Calculated properties

| Crystal | Symmetry | Case | Method | Remark | Result |
|---|---|---|---|---|---|
| MgMnTeO6 | P312, no. 149 | - | LDA+U | not the ground state | lowest optical phonon frequency at Γ (imaginary shown as negative) 177.9 cm⁻¹ |
| Li3Cu4CrO8 | C2/m, no. 12 | - | r2SCAN+U | - | E_form -1.45 eV/atom |
| YWN3 | C2/c, no. 15 | pressurized to 5 GPa | PBEsol | - | V/N 13.7 Å³/atom |
| H-type La2Si2O7 | P-1, no. 2 | point defect C_{O}, Wyckoff site 2i, x = 0.3, y = 0.9, z = 0.98 | HSE06 | further charges may be stable | ε(3+/4+) − Ev 2.81 eV; Ec − ε(3+/4+) 4.07 eV; ε(2+/3+) − Ev 3.00 eV; Ec − ε(2+/3+) 3.88 eV; ε(+/2+) − Ev 3.06 eV; Ec − ε(+/2+) 3.82 eV |
| K4VP2S9 | Pna21, no. 33 | - | r2SCAN+rVV10 shifted to the HSE06 gap | - | index of refraction for a-polarized light (589 nm) 2.25; real part of the refractive index for E ∥ b at 589 nm 2.28; refractive index along the c axis at 589 nm 2.12 |
| Na3La2ScTe6 | C2/m, no. 12 | - | r2SCAN+rVV10 | - | avg. Bader charge (Na) 0.85 e; avg. Bader charge (La) 1.74 e; avg. Bader charge (Sc) 1.73 e; avg. Bader charge (Te) -1.30 e |
| ordered Ba1.5Ca0.5Pb | Ibam, no. 72 | - | r2SCAN | - | electron occupation of the 5p subshell per barium atom 6.0; occupied Ba 5p band center relative to the valence band maximum -14.42 eV; electron occupation of the 6s subshell per lead atom 1.8; occupied Pb 6s band center relative to the valence band maximum -7.92 eV; electron occupation of the 6p subshell per lead atom 4.4; occupied Pb 6p band center relative to the valence band maximum -1.04 eV |
| La2Hf2O5Se2 | I4/mmm, no. 139 | (001) plane strained biaxially by -1.5% | r2SCAN | - | hole effective mass (harmonic mean over directions) 0.575 m0; E_strain 5.752 meV/atom; ⟨σ∥⟩ (tension positive) -3.253 GPa |
| Y1.792Lu0.208O3 | Ia-3 | random alloy | HSE06 | - | calculated electronic band gap Eg with SOC included 5.46 eV; calculated lowest direct bandgap 5.68 eV; calculated bowing parameter b of the energy gap 0.17 eV; band gap bowing with SOC 1.59 eV |
| AgCu3O2 | R-3m, no. 166 | - | r2SCAN shifted to the HSE06 gap | - | n(E ⊥ c) at 589 nm 3.06; refractive index along the c axis at 589 nm 2.67 |
| Sc4Co3Ga | P4/mmm, no. 123 | - | r2SCAN | - | C11 178 GPa; C12 51.6 GPa; C13 56.0 GPa; C33 171 GPa; C44 68.2 GPa; C66 67.1 GPa |
| CaYIrGa | Amm2, no. 38 | - | r2SCAN | - | ωp 3.52 eV; Fermi velocity vF (rms) 4.17 ×10⁵ m/s; figure of merit ρ0λ 17.4 ×10⁻¹⁶ Ω m²; minimum plasma energy ħω_p 3.37 eV; ħω_p (max) 3.78 eV; best-axis ρλ 16.2 ×10⁻¹⁶ Ω m² |
| BaSrCa2Se4 | P2/m | - | r2SCAN+rVV10 | - | vibrational Helmholtz energy A_vib at 50 K 23 meV/atom; vibrational Helmholtz energy A_vib at 100 K 18 meV/atom; vibrational Helmholtz energy A_vib at 200 K -5 meV/atom; vibrational Helmholtz energy A_vib at 298 K -40 meV/atom; vibrational Helmholtz energy A_vib at 600 K -191 meV/atom; vibrational Helmholtz energy A_vib at 1000 K -451 meV/atom |
| Pd5SnBi | P4/mmm, no. 123 | - | r2SCAN | - | unscreened free-carrier plasma energy ħω_p 4.42 eV; lowest of the three principal unscreened plasma energies 4.02 eV; quasi-static Q_LSPR (−ε1/ε2) at 633 nm 0.59; solar absorptance αs (opaque) 36 %; luminous transmittance of a 10 nm thick film 25 %; bandwidth of hyperbolic dispersion 0.00 eV |
| CdPaI2F6 | Cmmm, no. 65 | - | r2SCAN+rVV10 | - | bandwidth of hyperbolic dispersion 2.75 eV; mean ε2 over 800–2500 nm (interband only, no Drude term) 0.05 |
| LaRhSiN | P4/nmm | neutral Si-on-Rh antisite, 32-atom cell, from the pure elements | r2SCAN | - | E_form 2.22 eV |